DFT results

crystal; symmetry; theory; result
K₂PtF₄; Fmmm; PET-OMat-S (machine-learned potential); cell volume V (Z = 4) 526.4 Å³
VFe2Cd; Fm-3m; LDA; "cell volume V 197.1 Å³; number of atoms in the cell 16"
CaLa₂HfO₆; P2₁/c; LDA; unit cell volume (20 atoms) 276.4 Å³
Ca₃Hf₂SnN₆; C2/m; r2SCAN; "unit cell volume (24 atoms) 313.6 Å³; volume per atom 13.07 Å³"
Ca₃Ir₈B₆; Fmmm; r2SCAN; unit cell volume (68 atoms) 925.5 Å³
Si₂Te; Cmcm; rev-vdW-DF2; unit cell volume (Z = 4) 309.5 Å³
TaNb₂N₃; P-6m2; PET-OMat-S (machine-learned potential); cell volume V (Z = 1) 66.31 Å³
ScMnSn; P-62m; r2SCAN; cell volume (Z = 3) 184.8 Å³
In3AlAs4; P3m1; PET-OMAD-S (machine-learned potential); "volume of the unit cell 214.9 Å³; number of formula units Z 1"
LuNa₂GaS₄; I-4; PET-MAD-S 1.6 (machine-learned potential); "volume of the conventional unit cell 412.1 Å³; number of formula units Z 2"
Y₃LuC₃; Cc; SevenNet-l3i5 (machine-learned potential); "cell volume V 472.0 Å³; number of atoms in the cell 28; volume per atom 16.86 Å³"
AlAsS; P2₁3; r2SCAN+rVV10; "unit cell volume 217.4 Å³; number of atoms in the cell 12"
Ga₄PSb₃; Cm; PBEsol; "volume of the conventional unit cell (16 atoms) 419.7 Å³; volume per atom 26.23 Å³"
MgVPO6; Cm; r2SCAN; "conventional cell volume (18 atoms) 210.9 Å³; volume per atom 11.71 Å³"
Mg₂TiPb; P4/mmm; PBEsol; unit cell volume (4 atoms) 80.82 Å³
Na₂CuBe₃P₃; P-6m2; r2SCAN+rVV10; unit cell volume (9 atoms) 149.3 Å³
diamond-cubic Ge; Fd-3m; PET-MAD-S 1.6 (machine-learned potential); "unit-cell volume 184.0 Å³; number of atoms in the cell 8"
Cd₂Ge₂AsP₃; C2; r2SCAN+rVV10; "unit cell volume 365.6 Å³; number of formula units Z 2"
RuB; P-6m2; r2SCAN; "cell volume V 20.10 Å³; number of formula units Z 1; volume per atom 10.05 Å³"
PbSnTeSe; P4/mmm; rev-vdW-DF2; unit cell volume (4 atoms) 129.1 Å³
KBi2CuS4; P21/m; r2SCAN; "volume of the conventional unit cell 405.6 Å³; number of atoms in the cell 16"
GaAsSSe₃; P1; r2SCAN; "volume of the conventional unit cell 162.4 Å³; number of formula units Z 1"
GdCuSb; P6₃/mmc; PBE; volume of the conventional unit cell (6 atoms) 136.4 Å³
Cr₂(SO₄)₃; R-3; revTPSS; unit cell volume (hexagonal axes, 102 atoms) 1291 Å³